{"compound": "CaPd8Pt4", "space_group": "I4/mmm", "method": "r2SCAN", "conventional cell volume [Å³]": 430.8, "number of formula units Z": 2}
{"compound": "CaNi2Zn3", "space_group": "P6/mmm", "method": "PBE", "conventional cell volume [Å³]": 95.76, "number of atoms in the cell": 6}
{"compound": "ZrPt5Zn4", "space_group": "P4/mmm", "method": "r2SCAN", "conventional cell volume [Å³]": 149.3, "number of atoms in the cell": 10}
{"compound": "SnSi3", "space_group": "P-4m2", "method": "MS0", "conventional cell volume [Å³]": 93.56, "number of formula units Z": 1, "volume per atom [Å³]": 23.39}
{"compound": "La4Ga6IF", "space_group": "R3m", "method": "r²SCAN+rVV10", "conventional cell volume (hexagonal axes) [Å³]": 892.4, "number of formula units Z": 3, "volume per atom [Å³]": 24.79}
{"compound": "HgZn3Se3Te", "space_group": "P3m1", "method": "PBEsol", "conventional cell volume [Å³]": 201.2, "number of atoms in the cell": 8}
{"compound": "BiCl3", "space_group": "Pnma", "method": "r2SCAN", "conventional cell volume [Å³]": 443.8, "number of atoms in the cell": 16, "volume per atom [Å³]": 27.74}
{"compound": "AgCuHgPbS4", "space_group": "I-4", "method": "PBEsol", "conventional cell volume [Å³]": 370.8, "number of formula units Z": 2}